First-principles data

crystal  symmetry  system  expt.  functional  remark  result
Cr2Se2S  C2/c  -  -  r2SCAN+rVV10  -  density 5.20 g/cc; E_hull (compound itself excluded from the hull) 17 meV atom⁻¹; cohesive energy of the solid 4.09 eV atom⁻¹
Ag3B6O10I  Pnma  -  -  HSE06 hybrid DFT  -  calculated band gap 4.06 eV
AgCuHgSiSe4  I-4  P-for-Si substitution (P_{Si})  -  r2SCAN with HSE06 band edges  -  (1+/0) donor level above the valence band 0.84 eV; (1+/0) donor level below the conduction band 0.01 eV
Ca3Pt2Au  Cmmm  -  -  r2SCAN meta-GGA  -  unscreened Drude plasma frequency ħω_p 5.13 eV; smallest principal Drude plasma energy ħω_p 4.92 eV; lowest plasmon energy 10.99 eV; Q_LSP (−ε′/ε″) at 633 nm 0.99; opaque-surface solar absorptance α_sol 35 %; visible transmittance T_vis at a film thickness of 10 nm 33 %
Li4SrP2  R-3m  vacant P site (Va_{P})  -  DD-RSH-CAM  further charges may be stable  (2+/1+) double donor level above the valence band 0.61 eV; (2+/1+) double donor level below the conduction band 1.33 eV; (1+/0) donor level above the valence band 1.91 eV; (1+/0) donor level below the conduction band 0.03 eV
BaCoSi2  Pmmn  -  -  r2SCAN meta-GGA  -  imaginary part of the dielectric constant due to interband transitions at 0.5 eV 23; imaginary part of the dielectric constant due to interband transitions at 0.75 eV 31; imaginary part of the dielectric constant due to interband transitions at 1 eV 23; imaginary part of the dielectric constant due to interband transitions at 1.25 eV 17; imaginary part of the dielectric constant due to interband transitions at 1.5 eV 16; imaginary part of the dielectric constant due to interband transitions at 2 eV 12
NdMgSi2  I41/amd  -  -  r2SCAN meta-GGA  -  EFG Vzz (Mg) 0.39 ×10²¹ V/m²; asymmetry parameter η of the Mg EFG tensor 0.38; magnitude of CQ(Mg) 1.89 MHz; highest nuclear quadrupole resonance frequency of magnesium 0.551 MHz
Pd6Sn2Sb  P-62m  -  -  r2SCAN meta-GGA  -  cell volume per atom 17.2 Å3/atom
Fe4CoBi4  I4/m  -  -  MACE-MPA-0 (machine-learned potential)  -  C11 57.21 GPa; C12 54.67 GPa; C13 32.11 GPa; C33 85.90 GPa; C44 9.03 GPa
Mg2In2Se4S  P-3m1  -  -  r2SCAN+rVV10  without LO-TO splitting  highest phonon wavenumber at q = 0 (without LO–TO splitting) 313 1/cm
Ti3PdZn4  P4/mmm  -  -  r2SCAN meta-GGA  -  rigidity modulus 46.4 GPa; Young's modulus 124 GPa; Poisson coefficient 0.33; density 7.06 g/cc; bulk modulus of elasticity 125 GPa; universal elastic anisotropy index 7.4
stannite Cu2HgSnS4  -  -1% [110] uniaxial strain  -  r2SCAN meta-GGA  without LO-TO splitting  highest phonon wavenumber at q = 0 (without LO–TO splitting) 345 1/cm
Cs2LiIrBr6  P-3m1  -  -  DFT-LDA  -  average high-frequency dielectric constant 3.670; zero-frequency electronic refractive index (directional average) 1.916; extraordinary minus ordinary refractive index 0.004
(21-30) ω-zirconium surface  -  -  Zr (P63/mmc): work function = 4 eV  r2SCAN+D4  -  vacuum work function 3.79 eV
PuMg2CrH8  P-3m1  -  -  r2SCAN meta-GGA  -  electronic density of states N(EF) with SO coupling 0.31 per eV per atom
MgZn3TeSe3  Pm  same cell size and shape as CdZn3TeSe3  -  r2SCAN meta-GGA  -  lowest optical phonon frequency at Γ (imaginary shown as negative) 54.06 1/cm
Ti6CoGa2  P-62m  -  -  r2SCAN meta-GGA  -  magnitude of CQ(Ga) 40.5 MHz; highest nuclear quadrupole resonance frequency of gallium 20.3 MHz
VGa12Al6  R-3  -  -  r2SCAN meta-GGA  -  g(EF) 0.36 per eV per atom
CrGe4  Im-3m  -  -  HSE06 hybrid DFT  -  calculated band gap 0.00 eV
YAgZn2  Fm-3m  -  -  r2SCAN meta-GGA  -  incompressibility 83 GPa
PtPb2  I4/mcm  -  -  r2SCAN meta-GGA  -  closest Pt–Pt contact distance 2.90 angstrom; nearest-neighbour Pt–Pb distance 3.01 angstrom
Mg5InAl9Te20  I-4  -  -  r2SCAN+rVV10  -  formation enthalpy -0.67 eV atom⁻¹
CsInO2  Pbca  -  -  r2SCAN meta-GGA  -  magnetic moment 0.00 μB per atom
Ni2CuAuN  P4/mmm  -  -  r2SCAN meta-GGA  -  number of electrons in occupied 3d states per Ni atom 8.8; occupied Ni 3d band center relative to the Fermi level -1.65 eV; number of electrons in occupied 3d states per Cu atom 9.6; occupied Cu 3d band center relative to the Fermi level -3.12 eV; number of electrons in occupied 5d states per Au atom 9.8; occupied Au 5d band center relative to the Fermi level -4.60 eV